DFT results

* Ga$_3$La$_2$Ge$_4$ [Cmce]: DFT (r2SCAN) unscreened plasma energy of free electrons 3.33 eV, least unscreened plasma energy over polarisations 1.29 eV, lowest plasmon 14.13 eV, plasmonic quality −ε1/ε2 at 633 nm 0.12, sunlight absorbed by an opaque piece 34 %, daylight through a 10 nm film 13 %
* 3R-AlCuO$_2$, ε_[0001] = -2%, uniaxial: PET-MAD-S 1.6 (machine-learned potential) energy relative to the unstrained cell 7.120 meV/atom, uniaxial stress, positive in tension -11.54 GPa
* Ba5Bi2O2 [C2/m]: HSE06 + spin-orbit coupling undoped Seebeck coefficient (best conducting, 600 K) -255 μV/K, undoped Seebeck coefficient (best conducting, 900 K) -241 μV/K, undoped Seebeck coefficient (second, 600 K) -380 μV/K, undoped Seebeck coefficient (second, 900 K) -339 μV/K, undoped Seebeck coefficient (third, 600 K) 75 μV/K, undoped Seebeck coefficient (third, 900 K) -200 μV/K
* H2O6P2RbV [Cmc21]: r2SCAN+U shear modulus 27.5 GPa, Young's modulus 70.0 GPa, Poisson ratio 0.27, density 3.11 g/cm³, hydrostatic bulk modulus 37.1 GPa, universal anisotropy index 3.4
* BeWB [I4$_1$md]: DFT (r2SCAN) bulk modulus 285 GPa
* W$_{0.25}$Mo$_{0.75}$Se$_2$/PtSe$_2$ van der Waals heterostructure: r2SCAN+rVV10 binding energy 15.89 meV/Å², spacing 3.495 Å, interface dipole -0.047 eV
* Li2Pb2S3 [C2/m]: DFT (r2SCAN) (remark: without LO-TO splitting) top optical phonon 401 cm-1
* C$_6$H$_8$FNSe$_2$ [P4$_1$]: rVV10 hole mass (harmonic mean over directions) 2.449 m_e, shear modulus (Hill average) 6.44 GPa, Young's modulus (Hill average) 16.96 GPa, elastic constant C11 21.59 GPa, elastic constant C12 15.74 GPa
* InCdSbTe [R3m]: Boltzmann equation in r2SCAN+rVV10 share of the lattice thermal conductivity that is tunnelling between modes at 300 K by the Boltzmann equation in r2SCAN 1.05 %, ratio of the lattice thermal conductivity in r2SCAN with dispersion forces at 300 K in the best direction to that in the worst 1.05, lattice thermal conductivity in r2SCAN with dispersion forces at 300 K in the worst direction 5.27 W/(m K), mean width of the phonons, as a share of their frequency, in r2SCAN with dispersion forces at 300 K 1.9 %, mean lattice thermal conductivity at 300 K by the Boltzmann equation in r2SCAN 5.45 W/(m K)
* AlSr$_3$As$_3$ [Cmce], conduction-band electrons: r2SCAN + spin-orbit coupling highest power factor over relaxation time (300 K) 3.9 ×10¹⁰ W/(m K² s), highest power factor over relaxation time (600 K) 12 ×10¹⁰ W/(m K² s), highest power factor over relaxation time (900 K) 21 ×10¹⁰ W/(m K² s)
* Au$_5$Y$_2$F$_{21}$ [P2/c]: DFT (r2SCAN) strongest infrared line 569 cm-1, strongest infrared line's intensity 886 km/mol, total infrared intensity 6722 km/mol, highest polar longitudinal frequency 659 cm-1
* Al$_2$FeCr$_3$ [P4mm]: DFT (r2SCAN) (remark: metallic, and in good metals electrons carry most of the heat) bulk over shear modulus 1.22, longitudinal sound speed 6.76 km/s, transverse sound speed 4.23 km/s, mean sound speed 4.66 km/s, Debye temperature 588 K, minimum lattice thermal conductivity 1.5 W/(m K)
* NbTi$_2$Zr [Pmma]: DFT (r2SCAN) permittivity at 633 nm (ε1) -6.2, permittivity at 633 nm (ε2) 25
* NaCl-type BaTe: HSE06 + spin-orbit coupling undoped Seebeck coefficient with scattering by density of states (900 K) -343 μV/K
* Ga$_2$Se$_3$ [P6$_1$], +0.5% isotropic strain within the (10$\bar{1}$0) plane: DFT-PBEsol hole mass (harmonic mean over directions) 0.413 m_e, energy relative to the unstrained cell 0.203 meV/atom, mean in-plane stress, positive in tension 0.395 GPa
* NiCr$_5$Nb$_6$ [Immm]: DFT-PBEsol density of states within about 0.4 eV of the Fermi level 0.946 states/eV per atom, shear modulus (Hill average) 66.65 GPa, Young's modulus (Hill average) 181.5 GPa, Poisson's ratio (Hill average) 0.361, longitudinal speed of sound in a polycrystal 6.020 km/s, transverse speed of sound in a polycrystal 2.804 km/s
* CoSnTeO6 [P-31c]: r2SCAN+U and HSE06 strongest infrared line 540 cm-1, strongest infrared line's intensity 2149 km/mol, total infrared intensity 5619 km/mol, highest polar longitudinal frequency 718 cm-1
* Al$_2$V [P6/mmm]: DFT-PBEsol (remark: without LO-TO splitting) top optical phonon 411 cm-1
* In$_4$SbAs$_3$ [P$\bar{4}$3m]: r2SCAN+rVV10 energy of formation -0.30 eV/atom
* P-6m2 ZrTe(11-20) on R-3m AgInO2(11-20): r2SCAN+rVV10 (remark: this method failed a lab check: work of separation) work of separation 2.36 J/m²
* Ti$_2$FeO$_5$ [C2/c], at 300 kelvin: r2SCAN+U lattice thermal conductivity within one 100 nm grain (a) 4.0 W/(m K), lattice thermal conductivity within one 100 nm grain (b) 4.5 W/(m K), lattice thermal conductivity within one 100 nm grain (c) 5.2 W/(m K)
* OsSbSe [P2$_1$/c]: r2SCAN + spin-orbit coupling (remark: The undoped crystal's own electrons and holes change the coefficient by 10 μV/K or more up to 10¹⁸ per cm³ at 900 K, and the second set's often at heavier doping and lower temperature too. Those values hang on the gap, and on giving electrons and holes the same relaxation time. r2SCAN usually makes a gap too narrow. HSE06 gives these bands a gap of 1.63 eV) undoped Seebeck coefficient (600 K) 152 μV/K, undoped Seebeck coefficient (900 K) 67 μV/K
* NiCuBiO$_4$ [Imma]: hybrid DFT (HSE06) sizes of the largest moments within atomic spheres (Ni) 1.71 μB, sizes of the largest moments within atomic spheres (Cu) 0.22 μB, sizes of the largest moments within atomic spheres (O) 0.13 μB
* WO$_3$ [Pbcm], conduction-band electrons: r2SCAN + spin-orbit coupling Seebeck coefficient at 900 K (doping 1e+18 per cm³) -642 μV/K, Seebeck coefficient at 900 K (doping 1e+19 per cm³) -443 μV/K, Seebeck coefficient at 900 K (doping 1e+20 per cm³) -247 μV/K, Seebeck coefficient at 900 K (doping 1e+21 per cm³) -76 μV/K